{"formula": "Rb2LiIrBr6", "sg": "P-3m1", "xc": "r²SCAN", "lowest optical phonon at the zone centre (negative if imaginary) [cm⁻¹]": 25.93, "mean electronic relative permittivity": 3.281, "long-wavelength refractive index (mean over directions)": 1.811, "birefringence (extraordinary less ordinary index)": -0.011}
{"formula": "AlTi on amorphous HfSiO4", "xc": "r²SCAN", "remark": "a learned potential made the glass", "work function of the parted electrode [eV]": 3.97, "unrelaxed work of separation [J/m²]": 1.45}
{"formula": "triclinic Au4MgPd7", "sg": "P-1, No. 2", "xc": "r²SCAN", "states at the Fermi level [per eV per atom]": 0.50}
{"formula": "Na2PuZr2Te6", "sg": "C2/m", "xc": "HSE06", "calculated band gap [eV]": 0.00}
{"formula": "film of MgS(100) (Fm-3m) on NaInS2(10-14) (R-3m)", "xc": "r²SCAN+rVV10 with HSE06 band edges", "valence offset (film less substrate) [eV]": 0.357, "conduction offset (film less substrate) [eV]": 1.39}
{"formula": "tetragonal AgS2Y", "sg": "P-421m, No. 113", "xc": "r²SCAN", "electron Frohlich coupling": 1.15, "electron polaron binding [meV]": 43, "electron polaron mass [m_e]": 0.60, "hole Frohlich coupling": 1.36, "hole polaron binding [meV]": 51, "hole polaron mass [m_e]": 0.88}
{"formula": "monoclinic Ba2F8Sr", "sg": "C2/m, No. 12", "xc": "HSE06", "sizes of the largest moments within atomic spheres (F) [μB]": 0.57}
{"formula": "CaCu4Ga", "sg": "Cmmm", "xc": "r²SCAN", "plasma frequency [eV]": 6.88, "rms Fermi velocity [×10⁵ m/s]": 8.37, "resistivity times mean free path [×10⁻¹⁶ Ω m²]": 9.37, "lowest plasma frequency [eV]": 5.41, "highest plasma frequency [eV]": 7.64, "resistivity times mean free path along best axis [×10⁻¹⁶ Ω m²]": 7.60}